Formula; Symmetry; Theory; Result
WInScO6; P-31c; r²SCAN; "5d-projected electron count per W site in the occupied bands 3.0; W 5d-band center vs. VBM (occupied states) -4.10 eV; 2p-projected electron count per O site in the occupied bands 4.9; O 2p-band center vs. VBM (occupied states) -2.16 eV"
In3PdIr2Mg3; P-62m; r²SCAN; "5d-projected electron count per Ir site in the occupied bands 8.4; occupied Ir 5d band centre relative to E_F -2.15 eV; 4d-projected electron count per Pd site in the occupied bands 9.4; occupied Pd 4d band centre relative to E_F -3.46 eV; 5s-projected electron count per In site in the occupied bands 1.3; occupied In 5s band centre relative to E_F -6.03 eV"
TlLu2CuS4; Cmcm; r²SCAN; "6s-projected electron count per Tl site in the occupied bands 1.9; Tl 6s-band center vs. VBM (occupied states) -4.51 eV; 6p-projected electron count per Tl site in the occupied bands 0.9; 5d-projected electron count per Lu site in the occupied bands 1.9; 4f-projected electron count per Lu site in the occupied bands 14; Lu 4f-band center vs. VBM (occupied states) -5.09 eV"
Ga2AgPd8; C2/m; r²SCAN; "4d-projected electron count per Pd site in the occupied bands 9.4; occupied Pd 4d band centre relative to E_F -2.60 eV; 4d-projected electron count per Ag site in the occupied bands 9.8; occupied Ag 4d band centre relative to E_F -4.33 eV; 4s-projected electron count per Ga site in the occupied bands 1.1; occupied Ga 4s band centre relative to E_F -7.18 eV"